Calculated properties

rhombohedral Mg$_2$Hg$_3$SSe$_4$ [R3m, No. 160] was studied in DFT-HSE06, where its cell volume (hexagonal axes) equals 825.6 Å³ and its number of formula units Z equals 3.
Within r²SCAN+D3(BJ), BeAt2 [C2/c] is found to have a unit cell volume (12 atoms) of 447.3 Å³ and a volume per atom of 37.27 Å³.
Within DFT-PBEsol, KLiMgS2 [I-4m2] is found to have a unit cell volume (Z = 2) of 217.6 Å³.
Within DFT-PBEsol, cubic MgWF$_6$ [Fm$\bar{3}$m, No. 225] is found to have a unit cell volume of 488.5 Å³ and a number of formula units Z of 4.
Within SevenNet-l3i5 (machine-learned potential), Mg2Co2Ge [P4/mbm] is found to have a unit cell volume of 149.8 Å³, a number of formula units Z of 2 and a volume per atom of 14.98 Å³.
Within rev-vdW-DF2, VSiSe [P4/nmm] is found to have a unit cell volume of 99.45 Å³ and a number of atoms in the cell of 6.
Within DFT-r2SCAN, tetragonal Cu$_{12}$Al$_3$Si [P4/mmm, No. 123] is found to have a unit cell volume of 191.2 Å³, a number of formula units Z of 1 and a volume per atom of 11.95 Å³.
tetragonal TiMnAl$_2$ [P4/mmm, No. 123] was studied in DFT-r2SCAN, where its unit cell volume (4 atoms) equals 59.76 Å³.
monoclinic Mg$_4$CdHgZn$_2$Se$_8$ [Pm, No. 6] was studied in DFT-HSE06, where its conventional cell volume equals 419.1 Å³ and its number of atoms in the cell equals 16.
Within SevenNet-0 (machine-learned potential), monoclinic Pt$_2$Pd$_2$GeSi$_3$ [Pm, No. 6] is found to have a cell volume V of 125.4 Å³ and a number of atoms in the cell of 8.
Sc2S3 [Immm] was studied in DFT-r2SCAN, where its unit-cell volume equals 216.2 Å³ and its number of formula units Z equals 2.
Within DFT-PBEsol, Na2CuCl3 [I4/mmm] is found to have a cell volume of 234.6 Å³ and a number of formula units Z of 2.
orthorhombic LaCo$_5$P$_3$ [Cmcm, No. 63] was studied in DFT-r2SCAN, where its volume of the unit cell (Z = 4) equals 471.2 Å³ and its volume per atom equals 13.09 Å³.
Within DFT-r2SCAN, Na2SnCl4 [Cmmm] is found to have a volume of the unit cell of 371.2 Å³, a number of formula units Z of 2 and a volume per atom of 26.51 Å³.
Within PET-OMAD-S (machine-learned potential), tetragonal Cd$_2$AgGaTe$_4$ [I$\bar{4}$2m, No. 121] is found to have a unit-cell volume (Z = 2) of 513.4 Å³.
monoclinic ordered SnSe$_{1.25}$S$_{0.75}$ [Cm, No. 8] was studied in SevenNet-l3i5 (machine-learned potential), where its volume of the conventional unit cell (24 atoms) equals 648.4 Å³.